Computed values

Compound  Space group  Functional  Energy of formation [eV/atom]
C13H6HgN4OS2  C2/c  r2SCAN+rVV10  0.1
Zr20Ge13  P2/m  DFT (r2SCAN)  -0.9
Ti4PN3  P63/mmc  DFT (r2SCAN)  -1.7
NiSiO3 (nickel metasilicate)  C2/c  r2SCAN+U  -2.3